Simulation summary

Q: What does HSE06 give for GeB3 (Imma)?
A: The enthalpy of formation is -0.01 eV per atom.

Task: estimate the vdW-DF-cx result for MgRh5 (R32, #155).
Answer: electronic density of states near the Fermi level (within about 0.2 eV) 1.439 states/eV per atom

Q: What does r2SCAN give for MgPt6Al8 (R-3, #148)?
A: The imaginary part of the dielectric constant due to interband transitions at 0.5 eV is 31, the imaginary part of the dielectric constant due to interband transitions at 0.75 eV is 14, the imaginary part of the dielectric constant due to interband transitions at 1 eV is 11, the imaginary part of the dielectric constant due to interband transitions at 1.25 eV is 14, the imaginary part of the dielectric constant due to interband transitions at 1.5 eV is 14 and the imaginary part of the dielectric constant due to interband transitions at 2 eV is 9.4.

Q: What does PBEsol give for AgRb2VO4 (I-42m, #121) (at a pressure of 2.5 GPa) (remark: without LO-TO splitting)?
A: The highest Γ-point phonon frequency is 805 cm⁻¹.

Task: estimate the r2SCAN+rVV10 result for Ir(111) in contact with SrMoO4(001).
Answer: equilibrium interface separation deq 2.22 angstrom

Task: estimate the HSE06 result for CdSe (cadmium selenide) (P4_2/mnm, #136) (applied [110]–[001] shear of +1.2%).
Answer: calculated minimum direct band gap 1.632 eV, E(ε) − E(0) 0.172 meV atom⁻¹ and shearing stress 0.150 GPa
Experiment gives unstrained CdSe (hexagonal, P63mc) a band gap of 1.8 eV.

Q: What does r2SCAN+rVV10 with HSE06 band edges give for O on Cl's site in HgCd3Cl8 (R-3m) (site 18h at 0.16 0.84 0.58)?
A: The 0–0 transition energy for electron capture starting from charge state 0 is 2.11 eV, the Franck–Condon relaxation energy on electron trapping by the 0 charge state is 1.03 eV, the average phonon energy ⟨ħω⟩ for electron trapping at a defect of charge 0 is 21 meV, the lower bound on the HR factor for electron capture at charge 0 is 47.9, the classical barrier height Eb for radiationless electron capture at defect charge 0 is 0.29 eV and the emission maximum assuming radiative electron capture by a center of charge 0 is 1.09 eV.

Task: estimate the r2SCAN result for Sc4TiRu5 (P4/mmm, #123).
Answer: reflectance at a wavelength of 450 nm 47 %, reflectance at a wavelength of 550 nm 46 %, reflectance at a wavelength of 633 nm 44 % and reflectance at a wavelength of 650 nm 44 %

Task: estimate the r2SCAN+U result for K2CuP2O7 (P-42_1m, #113).
Answer: principal EFG component Vzz at the K site -1.91 ×10²¹ V/m², K quadrupolar asymmetry parameter ηQ 0.68, modulus of the potassium nuclear quadrupole coupling e²Qq/h 2.79 MHz, frequency of the uppermost K NQR line 1.50 MHz, principal EFG component Vzz at the Cu site -18.0 ×10²¹ V/m² and Cu quadrupolar asymmetry parameter ηQ 0.00

Task: estimate the HSE06 result for CdPb3Ga4O10 (P1, #1).
Answer: calculated minimum direct band gap 3.606 eV

Task: estimate the r2SCAN result for the Cs4Hg3ZnIn2Ga2Te12(11-1) surface (C2/c, #15) (remark: may be polar).
Answer: surface energy σ 0.26 J/m2

Task: estimate the rVV10 result for C14H10N4O4 (P-1) (at 1.5 GPa).
Answer: calculated minimum direct band gap 2.406 eV

Task: estimate the r2SCAN+rVV10 result for Hf4AsSnN2 (P-6m2) (on the lattice of Hf4AuSnN2).
Answer: calculated energy band gap 0.00 eV

Q: What does r2SCAN+rVV10 give for PbICl (lead chloride iodide) (Pnma, #62)?
A: The elastic constant C11 is 33.7 GPa, the elastic constant C12 is 30.0 GPa, the elastic constant C13 is 10.6 GPa, the elastic constant C22 is 51.5 GPa, the elastic constant C23 is 30.3 GPa and the elastic constant C33 is 39.9 GPa.

Task: estimate the r2SCAN result for HfZr2TiO8 (P-42m, #111) (biaxially strained by +1% in the (100) plane).
Answer: E(ε) − E(0) 2.914 meV atom⁻¹ and average in-plane normal stress (+ tensile, − compressive) 4.243 GPa

Task: estimate the r2SCAN result for PbY2SnTa2O12 (P2/c, #13).
Answer: shear modulus μ 64 GPa and tensile modulus 165 GPa